| Compound | Space group | Functional | Remark | Result |
|---|---|---|---|---|
| Mn1 Pd4 | I4/m, No. 87 | r2SCAN | - | net magnetic moment per formula unit 0.00 μB |
| Be1 I8 Li6 | Fm-3m, No. 225 | r2SCAN | - | net moment per formula unit 0.00 μB |
| LiLaTeF2 | R-3m | HSE06 | - | net moment per formula unit 0.00 μB |
| RbFe2S3 | Cmcm | r2SCAN | other calculations of this phase find no net moment | net magnetic moment per formula unit 5.00 μB |
| Cr3 Fe1 Mg2 O8 | C2/m, No. 12 | r2SCAN | another spin order may be lower | magnetic moment per formula unit 2.00 μB |
| I4 Mn1 Rb2 | I4/mmm, No. 139 | PBEsol | - | magnetic moment 0.00 μB/formula unit |
| Mn1 Sb2 Ti1 | P-3m1, No. 164 | PBEsol | - | magnetic moment 3.25 μB per formula unit |
| Rb2SnP2 | Ibam | r2SCAN | - | magnetic moment per formula unit 0.00 μB |